Calculated properties

Formula & Space group & System & Theory & Remark & Result & experiment \\
\hline
tetragonal Ni2CuSn & P4/mmm, no. 123 & neutral Cu-on-Sn antisite, 32-atom host supercell & DFT-PBEsol & - & density of states within about 0.4 eV of the Fermi level 0.497 states/eV per atom & - \\
Zr2RuPt3Si4 & P-4m2 & - & HSE03 & - & density of states within about 0.4 eV of the Fermi level 0.278 states/eV per atom & - \\
tetragonal Sc6Au4AlIn & I4/mmm, no. 139 & - & r2SCAN+rVV10 & - & density of states within about 0.4 eV of the Fermi level 0.640 states/eV per atom & - \\
cubic Y3ScS4 & Pm-3m, no. 221 & - & DFT (r2SCAN) & - & density of states within about 0.4 eV of the Fermi level 0.453 states/eV per atom & - \\
Zr2MnIr2CuAl2 & P-4m2 & P-4m2 order with 33% unlike pairs & DFT-PBEsol & - & density of states within about 0.4 eV of the Fermi level 0.603 states/eV per atom; energy relative to the P-4m2 order with 100% unlike pairs 94.47 meV/atom & - \\
tetragonal La2CuZn4Al3 & P-4m2, no. 115 & neutral Zn vacancy (site 3 of 3), 30-atom host supercell & DFT-PBEsol & - & density of states within about 0.4 eV of the Fermi level 0.558 states/eV per atom & - \\
La2PdZn & P21/m & Ga substituting for Zn, 1 in 8 & hybrid DFT (HSE06) & - & density of states within about 0.4 eV of the Fermi level 0.724 states/eV per atom & - \\
La4Ga3Si5 & Cm & on the lattice of Sc4Ga3Si5 & hybrid DFT (HSE06) & - & density of states within about 0.4 eV of the Fermi level 0.449 states/eV per atom & - \\
orthorhombic Ni7Li3Cu2 & Pmm2, no. 25 & - & DFT (r2SCAN) & - & density of states within about 0.4 eV of the Fermi level 0.772 states/eV per atom; spin polarisation near the Fermi level -54.59 %; largest spin moment on one atom 0.590 μB; energy of mixing from Ni7Cu5 and Ni7Li5 in the Pmm2 structure -22.00 meV/atom & - \\
HfPd14Al & P4/mmm & neutral Pd vacancy (site 3 of 5), 32-atom cell & DFT (r2SCAN) & - & density of states within about 0.4 eV of the Fermi level 0.911 states/eV per atom & - \\
orthorhombic Hf7AlC2N2 & Pmm2, no. 25 & at p = 12 GPa & DFT-PBEsol & - & density of states within about 0.4 eV of the Fermi level 0.472 states/eV per atom & - \\
Mn2PtAl3 & Pmmm & spins up-down-up-down & HISS & doubtful: it relaxed to a cell whose proportions differ from the given one's by over 8% & density of states within about 0.4 eV of the Fermi level 0.259 states/eV per atom; largest spin moment on one atom 3.994 μB; energy relative to the parallel start -135.5 meV per Mn atom & - \\
tetragonal rubidium cobalt fluoride (RbCoF3) & P4/mmm, no. 123 & - & DFT-PBEsol & doubtful: it relaxed to a cell whose proportions differ from the given one's by over 8% & density of states within about 0.4 eV of the Fermi level 0.697 states/eV per atom; largest spin moment on one atom 2.532 μB & RbCoF3 (phase not stated): ordered moment 3 μB (for Co, 4.2 K) \\
orthorhombic Zr2Co2Ni & Immm, no. 71 & - & r2SCAN+rVV10 & - & density of states within about 0.4 eV of the Fermi level 1.081 states/eV per atom & - \\
YNiIn2 & Cmcm & - & SOGGA & - & density of states within about 0.4 eV of the Fermi level 0.479 states/eV per atom & - \\
cubic ZrRu2Sn & Fm-3m, no. 225 & neutral Sn vacancy, 32-atom host supercell & TPSS & - & density of states within about 0.4 eV of the Fermi level 0.631 states/eV per atom & - \\
L12 PdCu3 & Pm-3m, no. 221 & Bi at the Pd position, 1/8 substitution & HSE12s & - & density of states within about 0.4 eV of the Fermi level 0.208 states/eV per atom & - \\
tetragonal Pt3RhCu2Al6 & I4mm, no. 107 & - & optB88-vdW & - & density of states within about 0.4 eV of the Fermi level 0.349 states/eV per atom & - \\
monoclinic In4GaAlN3As3 & Cm, no. 8 & at p = 10 GPa & DFT-PBEsol & - & density of states within about 0.4 eV of the Fermi level 0.182 states/eV per atom & - \\
Hf4Nb4Ni3Pd & I4mm & - & DFT-PBEsol & - & density of states within about 0.4 eV of the Fermi level 0.818 states/eV per atom; energy of mixing from HfNbPd and HfNbNi in the P4/nmm structure 9.362 meV/atom & - \\
Cu2Co2PtNi & P4/mmm & - & DFT (LDA) & - & density of states within about 0.4 eV of the Fermi level 1.239 states/eV per atom; spin polarisation near the Fermi level -52.95 %; largest spin moment on one atom 1.609 μB & - \\
CaRuB & P4/nmm & neutral B vacancy, 24-atom cell & DFT-PBEsol & - & density of states within about 0.4 eV of the Fermi level 0.734 states/eV per atom & - \\
tetragonal Cu2ZnAlSe4 & I-42m, no. 121 & - & DFT-PBEsol & - & density of states within about 0.4 eV of the Fermi level 0.480 states/eV per atom & - \\
orthorhombic TaPt2 & Cmcm, no. 63 & - & SOGGA & - & density of states within about 0.4 eV of the Fermi level 0.489 states/eV per atom & - \\
cubic Ti3Sn & Pm-3m, no. 221 & - & DFT (LDA) & - & density of states within about 0.4 eV of the Fermi level 1.446 states/eV per atom & - \\
monoclinic BaSrAu4Ag2Zn4 & C2/m, no. 12 & - & vdW-DF-cx & - & density of states within about 0.4 eV of the Fermi level 0.372 states/eV per atom & - \\
monoclinic NbTa2W8 & C2/m, no. 12 & - & DFT-PBEsol & - & density of states within about 0.4 eV of the Fermi level 0.422 states/eV per atom; shear modulus (Hill average) 128.3 GPa; Young's modulus (Hill average) 335.2 GPa; Poisson's ratio (Hill average) 0.306; longitudinal speed of sound in a polycrystal 5.046 km/s; transverse speed of sound in a polycrystal 2.667 km/s & - \\
orthorhombic Y3Zn2Al3 & Cmcm, no. 63 & - & DFT (r2SCAN) & - & density of states within about 0.4 eV of the Fermi level 0.627 states/eV per atom & - \\
hexagonal Ni2SnSb & P-6m2, no. 187 & neutral Sn vacancy, 32-atom host supercell & hybrid DFT (HSE06) & - & density of states within about 0.4 eV of the Fermi level 0.397 states/eV per atom & - \\
rhombohedral Ti2HfNb2C5 & R3m, no. 160 & neutral Hf vacancy, 40-atom host supercell & DFT-PBEsol & - & density of states within about 0.4 eV of the Fermi level 0.292 states/eV per atom & - \\
tetragonal HfZr2TiN4 & I-4m2, no. 119 & neutral Zr-on-Ti antisite, 32-atom host supercell & TM & - & density of states within about 0.4 eV of the Fermi level 0.372 states/eV per atom & - \\
orthorhombic Hf5Ga & Cmmm, no. 65 & Ge at the Ga position, 1/6 substitution & DFT-PBEsol & - & density of states within about 0.4 eV of the Fermi level 0.997 states/eV per atom & - \\